r²SCAN, harmonic, at constant volume run on orthorhombic Rb3AuSn4 (space group Pmmn) finished: r2SCAN harmonic phonon heat capacity at 298 K = 196.8 J/(mol K)
r2SCAN run on orthorhombic TiRuGe (space group Ima2) finished: E_hull = 7 meV atom⁻¹, cohesion energy = 5.68 eV/atom, N(E_F) = 0.30 per eV per atom, bare Sommerfeld coefficient = 2.13 mJ/(mol K²), volumetric mass density = 8.28 g cm⁻³
r²SCAN+rVV10 run on tetragonal thallium monosulfide (TlS) (space group I4/mcm) finished: vibrational entropy at 50 K = 24.0 J/(mol K), vibrational entropy at 100 K = 45.2 J/(mol K), vibrational entropy at 200 K = 73.8 J/(mol K), vibrational entropy at 298 K = 92.4 J/(mol K), vibrational entropy at 600 K = 126.4 J/(mol K), vibrational entropy at 1000 K = 151.6 J/(mol K)
r²SCAN+rVV10 run on tetragonal Ca4Pt3Bi8 (space group P-4m2) finished: E_hull = 71 meV atom⁻¹, cohesion energy = 3.76 eV/atom, N(E_F) = 0.51 per eV per atom, bare Sommerfeld coefficient = 17.8 mJ/(mol K²), volumetric mass density = 9.87 g cm⁻³, formation enthalpy with spin-orbit coupling = -0.556 eV/atom